Computed values

According to DFT-r2SCAN, Si2CGe (P-4m2) has a min. optical phonon freq. at Γ (imag. as negative) of 93.20 cm-1.
At the DFT-r2SCAN level, PdIn (Pm-3m) (+2% biaxial strain in the (111) plane) shows a min. optical phonon freq. at Γ (imag. as negative) of 118.8 cm-1.